Simulation summary

Crystal, Theory, Remark, Minimum thermal conductivity at 300 K (Cahill-Pohl model) [W/mK], Cahill–Pohl κ_min(T → ∞) [W/mK], Longitudinal elastic wave speed [km s⁻¹], Shear wave velocity [km s⁻¹]
amorphous Al61Mg23Sr16 oxynitride with 47% N, r²SCAN+rVV10, a learned potential made the glass, 1.2, 1.6, 7.17, 3.97
"non-crystalline B56H44 (at.%, 1.771 g/cm3)", r²SCAN+rVV10, a learned potential made the glass; the glass is under strong stress, 2.0, 3.6, 10.2, 5.61
amorphous Ge34Si31Se35, r²SCAN+rVV10, a learned potential made the glass; its conductivities tend to be high, 0.52, 0.54, 3.88, 2.23
non-crystalline 52.7La2O3·39.7HfO2·7.6ZrO2, r²SCAN+rVV10, a learned potential made the glass, 0.75, 0.82, 4.57, 2.31
non-crystalline Ge50Sb20S30 (at.%), r²SCAN+rVV10, a learned potential made the glass; its conductivities tend to be high, 0.46, 0.48, 3.47, 1.95
non-crystalline (SnO2)0.579(ZnO)0.328(In2O3)0.093, r²SCAN+rVV10, a learned potential made the glass, 0.93, 1.0, 5.08, 2.55
non-crystalline Ge15P10Te35Se40, r²SCAN+rVV10, a learned potential made the glass; its conductivities tend to be high, 0.24, 0.25, 2.17, 1.18
non-crystalline 50.4Ta2O5·19.5TiO2·18GeO2·12HfO2, r²SCAN+rVV10, a learned potential made the glass, 0.81, 0.88, 4.21, 2.32
non-crystalline 70.1TiO2·29.9Bi2O3, r²SCAN+rVV10, a learned potential made the glass, 0.75, 0.81, 4.10, 2.16
non-crystalline (Ga2O3)0.275(In2O3)0.252(SnO2)0.473, r²SCAN+rVV10, a learned potential made the glass, 0.96, 1.1, 5.21, 2.66
non-crystalline Ga26Ge12Te62, r²SCAN+rVV10, a learned potential made the glass; its conductivities tend to be high, 0.28, 0.28, 2.44, 1.37
non-crystalline Al0.86La0.08Y0.06O0.913N0.391, r²SCAN+rVV10, a learned potential made the glass, 1.3, 1.7, 7.43, 4.08
non-crystalline Si21Te27Se52, r²SCAN+rVV10, a learned potential made the glass; its conductivities tend to be high, 0.24, 0.24, 2.17, 1.14
amorphous In41Si24Ga22Sn13 oxide, r²SCAN+rVV10, a learned potential made the glass, 0.91, 1.0, 5.02, 2.51
non-crystalline Si30Te70 (at.%), r²SCAN+rVV10, a learned potential made the glass; its conductivities tend to be high, 0.23, 0.23, 2.16, 1.20
amorphous Ge37Te63, r²SCAN+rVV10, a learned potential made the glass; its conductivities tend to be high, 0.27, 0.27, 2.38, 1.29
non-crystalline La0.39Hf0.33Zr0.28O0.847N0.639, r²SCAN+rVV10, a learned potential made the glass, 0.80, 0.87, 4.69, 2.45
non-crystalline 57.5Al2O3·25.2SiO2·17.3ZrO2, r²SCAN+rVV10, a learned potential made the glass, 1.3, 1.6, 7.20, 3.94
non-crystalline 34.2Al2O3·65.8CaO, r²SCAN+rVV10, a learned potential made the glass, 1.1, 1.3, 6.42, 3.37
non-crystalline Si0.56Ca0.44O0.932N0.419, r²SCAN+rVV10, a learned potential made the glass, 1.2, 1.4, 6.79, 3.72
amorphous Al59Ge41 oxide, r²SCAN+rVV10, a learned potential made the glass, 1.2, 1.4, 6.19, 3.48
non-crystalline 60.2In2O3·30.5SnO2·9.3Al2O3, r²SCAN+rVV10, a learned potential made the glass, 0.90, 1.0, 5.02, 2.48
non-crystalline 70Al2O3·30P2O5, r²SCAN+rVV10, a learned potential made the glass, 1.3, 1.6, 6.74, 3.86
amorphous Sb18Se51Te31, r²SCAN+rVV10, a learned potential made the glass; its conductivities tend to be high, 0.24, 0.25, 2.19, 1.15